| Compound | Space group | Theory | Remark | Result |
|---|---|---|---|---|
| CuGaInO4 | R3m | MACE-MPA-0 (machine-learned potential) | - | cell volume V (hexagonal axes, Z = 3) 252.9 Å³ |
| β-lithium orthovanadate | - | PET-MAD-S 1.6 (machine-learned potential) | - | cell volume V (Z = 2) 167.8 Å³; volume per atom 10.49 Å³ |
| V2Lu2O7 | C2/m | r2SCAN+rVV10 | - | cell volume V 301.2 Å³; number of atoms in the cell 22; volume per atom 13.69 Å³ |
| Al31CuAs31I | R3m | r2SCANh | - | cell volume V (hexagonal axes, Z = 3) 4401 Å³ |
| ZrP12 | Fm-3m | TM | - | cell volume V 952.3 Å³; number of formula units Z 4; volume per atom 18.31 Å³ |
| CoBa2F6 | I4/mmm | GGA-PBEsol | - | cell volume V 263.7 Å³; number of formula units Z 2 |
| CoLi2Sr2O2S2 | I4/mmm | r²SCAN | doubtful: the cell isn't fully relaxed | cell volume V 290.4 Å³; number of formula units Z 2 |
| GaPt3Ba2 | Pmm2 | GGA-PBEsol | - | cell volume V 151.9 Å³; number of formula units Z 1 |
| rubidium tetrafluoroaluminate | P4/mmm | DFT-LDA | - | cell volume V (Z = 1) 79.87 Å³; volume per atom 13.31 Å³ |
| Al2Ni2O5 | C2/m | r2SCAN+U | - | cell volume V 337.7 Å³; number of formula units Z 4; volume per atom 9.380 Å³ |
| GaCdMn4C2 | P-6m2 | MACE-MPA-0 (machine-learned potential) | - | cell volume V 95.18 Å³; number of atoms in the cell 8 |
| Nb2CCl2 | R-3m | r2SCAN+rVV10 | - | cell volume V (hexagonal axes) 251.5 Å³; number of formula units Z 3 |